DFT results

With r²SCAN, we obtain for CaMn(BO3)2 (R-3c) a net magnetic moment per formula unit of 0.00 μB.
Calculations on Y2NbVO8 (I-4) with r²SCAN yield a magnetic moment per formula unit of 0.00 μB.
With PBEsol+SOC, we obtain for trigonal Ba2SrFe2PbO9 (P-3m1) (remark: another spin order may be lower) a magnetic moment of 7.70 μB/formula unit.
Calculations on tetragonal LuYMg2Hg4 (P4/mmm) with r²SCAN yield a net moment of 0.00 μB per formula unit.
With PBE, we obtain for orthorhombic indium manganite (Pnma) a magnetic moment of 3.99 μB per formula unit.
With r²SCAN+U, we obtain for orthorhombic GaVF3 (Imma) a net magnetic moment of 0.00 μB/formula unit.
Calculations on monoclinic Sr4As2BrCl (P2/m) with r²SCAN+rVV10 yield a net moment of 0.00 μB per formula unit.
Calculations on In2BiTe (P4/mmm) with PBEsol yield a net moment per formula unit of 0.00 μB.
Calculations on melilite-type SrGdAl3O7 (Cmm2) with r²SCAN yield a net moment per formula unit of 0.00 μB.
With PW91, we obtain for Bi2FeAlO6 (P4/mmm) (remark: doubtful; another spin order may be lower) a magnetic moment per formula unit of 2.52 μB.
With r²SCAN, we obtain for rhombohedral Sn4AsSe3 (R-3m) a magnetic moment of 0.00 μB per formula unit.
With r²SCAN+rVV10, we obtain for triclinic Pd2Ir2S5 (P-1) a magnetic moment of 0.00 μB/formula unit.
With r²SCAN, we obtain for Nb2FePt3 (R-3m) (remark: not the ground state) a total spin moment of 4.02 μB per formula unit.
Calculations on trigonal La3GeTe2 (P-3m1) with rev-vdW-DF2 yield a net magnetic moment of 0.00 μB per formula unit.
With r²SCAN, we obtain for MnTlAs (P4/nmm) a magnetic moment of 0.00 μB per formula unit.
Calculations on AgBiMnCl6 (P-31c) with r²SCAN+U+rVV10 yield a magnetic moment of 0.00 μB/formula unit.
Calculations on cubic Ni3Pd (Fm-3m) with LDA (remark: another spin order may be lower) yield a magnetic moment per formula unit of 1.88 μB.
Calculations on SrNiGa3 (I4mm) with r²SCAN yield a magnetic moment of 0.00 μB/formula unit.
With r²SCAN+rVV10, we obtain for monoclinic EuS2O3 (C2/m) (remark: the magnetic order is undecided) a net magnetic moment of 7.00 μB/formula unit.
Calculations on orthorhombic RuCoPtNi (Pmmm) with WC (remark: not the ground state) yield a magnetic moment per formula unit of 2.43 μB.
With PBEsol+SOC, we obtain for monoclinic KEuPdO3 (C2/m) a total magnetic moment of 5.96 μB per formula unit.
With r²SCAN, we obtain for triclinic MgTi2CrO6 (P1) a magnetic moment per formula unit of 0.00 μB.
Calculations on orthorhombic nickel(III) oxide (Fddd) with r²SCAN+U yield a magnetic moment of 0.00 μB per formula unit.
Calculations on rhombohedral Y4NiS3 (R-3m) with LDA yield a net moment of 0.00 μB per formula unit.